When CdZnSSe [R3m] is calculated with PBEsol, the lowest optical phonon at the zone centre (negative if imaginary) is 47.59 cm⁻¹, the mean lattice thermal conductivity at 300 K is 10.36 W/(m K), the lattice thermal conductivity across the c axis at 300 K is 10.65 W/(m K), the lattice thermal conductivity along the c axis at 300 K is 9.789 W/(m K) and the mean lattice thermal conductivity at 300 K with a single isotope of each element is 10.78 W/(m K).
When MgAu2HfS4 [P2/m] is calculated with HSE06, the computed least direct gap is 1.65 eV, the density is 6.65 g/cm³ and the energy above competing phases is 62 meV/atom.